{"compound": "ScAl3N4", "space_group": "Cm", "method": "r2SCAN", "remark": "signs depend on the cell's orientation", "Pockels coefficient r23 [pm/V]": -1.98, "Pockels coefficient r42 [pm/V]": -1.82, "Pockels coefficient r53 [pm/V]": -1.06, "Pockels coefficient r31 [pm/V]": -0.97, "Pockels coefficient r11 [pm/V]": -0.93, "Pockels coefficient r33 [pm/V]": 0.55}